Simulation summary

| Crystal | Symmetry | Functional | Remark | Result |
|---|---|---|---|---|
| YSbSe | I4/mmm | r²SCAN-L | - | conventional cell volume 304.4 Å³; number of formula units Z 4 |
| rhombohedral NiAl4 | R-3m | rev-vdW-DF2 | - | conventional cell volume (hexagonal axes) 222.7 Å³; number of atoms in the cell 15; volume per atom 14.84 Å³ |
| rhombohedral CaPd2NiGa4 | R-3m | GGA-PBEsol | - | conventional cell volume (hexagonal axes) 399.7 Å³; number of atoms in the cell 24 |
| B27 TiSi | - | GGA-PBEsol | - | conventional cell volume (8 atoms) 116.0 Å³; volume per atom 14.50 Å³ |
| cubic Sc4SeN3 | Pm-3m | GGA-PBE | - | conventional cell volume (Z = 1) 110.9 Å³ |
| monoclinic CoPt2Se6 | C2/m | r²SCAN+rVV10 | - | conventional cell volume 376.9 Å³; number of atoms in the cell 18 |
| cubic ordered Al0.75Ga0.25P | P-43m | GFN1-xTB (tight binding) | - | conventional cell volume 173.4 Å³; number of atoms in the cell 8; volume per atom 21.67 Å³ |
| tetragonal TiCo5Al4 | P4/mmm | GGA-PBEsol | - | conventional cell volume (10 atoms) 115.6 Å³ |
| orthorhombic KGe3Te4 | Cmmm | r²SCAN+rVV10 | - | conventional cell volume (Z = 2) 455.7 Å³ |
| Cu3Zn | Pmmm | MACE-MPA-0 (machine-learned potential) | - | conventional cell volume (4 atoms) 49.97 Å³ |
| tetragonal LiRh8 | I4/mmm | r²SCAN | - | conventional cell volume (Z = 2) 245.9 Å³ |
| orthorhombic LiFeSiO4 | Imma | r²SCAN | - | conventional cell volume (Z = 4) 255.4 Å³ |
| tetragonal Nd2BiO2 | I4/mmm | r²SCAN | doubtful: the cell isn't fully relaxed | conventional cell volume (Z = 2) 220.9 Å³ |
| monoclinic Cu2CdSiSe3S | Cm | HSE06+D3 | - | conventional cell volume (16 atoms) 333.6 Å³ |
| Rh3Si | I4/mcm | GGA-PBEsol | - | conventional cell volume 210.5 Å³; number of atoms in the cell 16; volume per atom 13.16 Å³ |
| rhombohedral LaFe12B6 | R-3m | r²SCAN | - | conventional cell volume (hexagonal axes, Z = 3) 610.5 Å³ |